Simulation summary

Q: What does r²SCAN give for the (100) face of tetragonal Mo2RhNi (space group #139) (5.6 Å film)?
A: The mean nearest-neighbour distance is 2.591 angstrom, the film thickness (nucleus to nucleus) is 3.628 angstrom and the min. internuclear distance is 2.552 angstrom.

Task: estimate the r²SCAN result for trigonal Y2O2Se (space group #164) (-3% uniaxial strain along [11-20], other dimensions held).
Answer: mean nearest-neighbour distance 2.383 angstrom, shortest Y nearest-neighbour distance 2.247 angstrom and longest Y bond length in the first coordination shell 2.284 angstrom

Q: What does r²SCAN give for the (100) face of tetragonal ordered In0.5Al0.5Se (space group #140) (12.2 Å film)?
A: The mean nearest-neighbour distance is 2.524 angstrom, the film thickness (nucleus to nucleus) is 10.73 angstrom and the min. internuclear distance is 2.392 angstrom.

Q: What does r²SCAN give for the (100) surface of Sc2In2GaN5 (space group C2/m) (4.6 Å film)?
A: The mean nearest-neighbour distance is 2.041 angstrom, the film thickness (nucleus to nucleus) is 3.708 angstrom and the min. internuclear distance is 1.866 angstrom.

Task: estimate the r²SCAN result for rhombohedral BaAl2TiO6 (space group #148) (on the lattice of BaAl2HfO6).
Answer: mean nearest-neighbour distance 1.998 angstrom and mean bond length between the Ti site and its 6 nearest neighbours 1.997 angstrom

Task: estimate the r²SCAN result for the (110) face of cubic ScHfRuCo (space group #216) (8.9 Å film).
Answer: mean nearest-neighbour distance 2.635 angstrom, film thickness (nucleus to nucleus) 6.968 angstrom and min. internuclear distance 2.561 angstrom

Q: What does r²SCAN give for rhombohedral BaPt3 (space group #166) (-4.5% uniaxial strain along [11-20], other dimensions held)?
A: The mean nearest-neighbour distance is 2.697 angstrom, the shortest Pt nearest-neighbour distance is 2.579 angstrom and the longest Pt bond length in the first coordination shell is 3.053 angstrom.

Task: estimate the PBEsol result for trigonal MgHgCdS3 (space group #156) (on the lattice of MgHgZnS3).
Answer: mean nearest-neighbour distance 2.422 angstrom and mean bond length between the Cd site and its 4 nearest neighbours 2.457 angstrom

Q: What does r2SCAN+D3(BJ) give for monoclinic C18H8N4Te2 (space group #12) (+2% biaxial strain in the (001) plane, other dimensions held)?
A: The mean nearest-neighbour distance is 1.273 angstrom, the shortest N nearest-neighbour distance is 1.303 angstrom and the longest N bond length in the first coordination shell is 1.364 angstrom.

Task: estimate the r²SCAN result for monoclinic HgMoO4 (space group #15) (+2.4% biaxial strain in the (100) plane, other dimensions held).
Answer: mean nearest-neighbour distance 1.852 angstrom, shortest Mo nearest-neighbour distance 1.718 angstrom and longest Mo bond length in the first coordination shell 1.953 angstrom

Task: estimate the r²SCAN result for tetragonal AgCu2SbSe4 (space group #121) (on the lattice of AgCu2PSe4).
Answer: mean nearest-neighbour distance 2.380 angstrom and mean bond length between the Sb site and its 4 nearest neighbours 2.505 angstrom

Task: estimate the r²SCAN result for the (001) face of monoclinic Cu6Zn5Ge (space group #10) (6.4 Å film).
Answer: mean nearest-neighbour distance 2.566 angstrom, film thickness (nucleus to nucleus) 4.707 angstrom and min. internuclear distance 2.540 angstrom

Q: What does r²SCAN give for Rb2TeS2 (space group Cmc21) (+3% biaxial strain in the (001) plane, other dimensions held)?
A: The mean nearest-neighbour distance is 2.848 angstrom, the shortest Rb nearest-neighbour distance is 3.472 angstrom and the longest Rb bond length in the first coordination shell is 4.120 angstrom.

Task: estimate the PBEsol result for tetragonal W4Nb7Mo (space group #139) (on the lattice of Ta4Nb7Mo).
Answer: mean nearest-neighbour distance 2.814 angstrom and mean bond length between the W site and its 8 nearest neighbours 2.816 angstrom

Task: estimate the PBEsol result for the (010) face of monoclinic ordered GeS0.4Se0.4Te0.2 (space group #8) (7.8 Å film).
Answer: mean nearest-neighbour distance 2.513 angstrom, film thickness (nucleus to nucleus) 6.415 angstrom and min. internuclear distance 2.381 angstrom

Task: estimate the r²SCAN result for tetragonal CaS2 (space group #140) (on the lattice of BaS2).
Answer: mean nearest-neighbour distance 2.518 angstrom and mean bond length between the Ca site and its 8 nearest neighbours 3.264 angstrom

Q: What does r²SCAN give for the (100) surface of Mg2YIn3 (space group Cmmm) (6.8 Å film)?
A: The mean nearest-neighbour distance is 3.120 angstrom, the film thickness (nucleus to nucleus) is 4.868 angstrom and the min. internuclear distance is 3.071 angstrom.

Task: estimate the PBEsol result for monoclinic AgSb3O6 (space group #10) (on the lattice of AgBi3O6).
Answer: mean nearest-neighbour distance 2.113 angstrom and avg. 1NN shell distance (Sb site) 2.402 angstrom

Q: What does r²SCAN give for a nanosheet of PbI2 (-1% biaxial strain in its plane)?
A: The mean nearest-neighbour distance is 3.249 angstrom, the height difference Δz between the highest and lowest atoms is 3.778 angstrom, the shortest Pb nearest-neighbour distance is 3.249 angstrom and the longest Pb bond length in the first coordination shell is 3.249 angstrom.

Q: What does r²SCAN give for tetragonal Ni2AuGa (space group #123) (+2.4% biaxial strain in the (001) plane, other dimensions held)?
A: The mean nearest-neighbour distance is 2.643 angstrom, the shortest Ga nearest-neighbour distance is 2.643 angstrom and the longest Ga bond length in the first coordination shell is 2.754 angstrom.

Task: estimate the PBEsol result for a slab cut parallel to the (100) plane of Ca3Mg2Al7 (about 14 Å thick (on the ordered crystal's own axes), with Sn for the outermost Al).
Answer: mean nearest-neighbour distance 2.889 angstrom

Q: What does rVV10 give for TiVSn2S8 (space group P-3m1) (-3.6% biaxial strain in the (0001) plane, other dimensions held)?
A: The mean nearest-neighbour distance is 2.486 angstrom, the shortest V nearest-neighbour distance is 2.416 angstrom and the longest V bond length in the first coordination shell is 2.416 angstrom.

Q: What does r²SCAN give for tetragonal ordered HfGe0.5Si0.5O4 (space group #82) (+1.5% biaxial strain in the (001) plane, other dimensions held)?
A: The mean nearest-neighbour distance is 1.797 angstrom, the shortest Si nearest-neighbour distance is 1.671 angstrom and the longest Si bond length in the first coordination shell is 1.671 angstrom.

Task: estimate the r²SCAN result for B2 CoSi (+4.5% shear strain between [001] and [110]).
Answer: mean nearest-neighbour distance 2.342 angstrom, shortest Co nearest-neighbour distance 2.342 angstrom and longest Co bond length in the first coordination shell 2.444 angstrom

Q: What does r²SCAN give for monoclinic Cu2Al9 (space group #14) (+2.25% shear strain between [010] and [100])?
A: The mean nearest-neighbour distance is 2.489 angstrom, the shortest Al nearest-neighbour distance is 2.448 angstrom and the longest Al bond length in the first coordination shell is 3.147 angstrom.

Q: What does r²SCAN give for orthorhombic CaSe2 (space group #63) (remark: doubtful: the k-mesh, or the interpolation on it, may be too coarse)?
A: The mean nearest-neighbour distance is 2.670 angstrom and the avg. 1NN shell distance (Se site) is 2.498 angstrom.

Task: estimate the HSE06 result for monoclinic Mg4HgPbSe4Te2 (space group #8) (+3% biaxial strain in the (010) plane, other dimensions held).
Answer: mean nearest-neighbour distance 2.700 angstrom, shortest Te nearest-neighbour distance 2.822 angstrom and longest Te bond length in the first coordination shell 3.179 angstrom

Task: estimate the r²SCAN result for the (110) face of tetragonal Mg3HfAu4 (space group #123) (9.1 Å film).
Answer: mean nearest-neighbour distance 2.806 angstrom, film thickness (nucleus to nucleus) 7.093 angstrom and min. internuclear distance 2.744 angstrom

Q: What does r²SCAN give for CoWF6 (space group R-3) (on the lattice of CoCrF6)?
A: The mean nearest-neighbour distance is 1.966 angstrom and the mean bond length between the W site and its 6 nearest neighbours is 1.962 angstrom.

Task: estimate the r²SCAN result for the (110) face of tetragonal Y5NiAu4 (space group #123) (5.0 Å film).
Answer: mean nearest-neighbour distance 2.812 angstrom, film thickness (nucleus to nucleus) 2.621 angstrom and min. internuclear distance 2.578 angstrom

Task: estimate the r²SCAN result for the (110) face of monoclinic SrYO (space group #12) (7.8 Å film).
Answer: mean nearest-neighbour distance 2.778 angstrom, film thickness (nucleus to nucleus) 6.695 angstrom and min. internuclear distance 2.146 angstrom

Q: What does PBEsol give for rhombohedral ordered Cd0.4Zn0.6S0.6Se0.4 (space group #160) (+2.4% uniaxial strain along [0001], other dimensions held)?
A: The mean nearest-neighbour distance is 2.413 angstrom, the shortest Zn nearest-neighbour distance is 2.336 angstrom and the longest Zn bond length in the first coordination shell is 2.471 angstrom.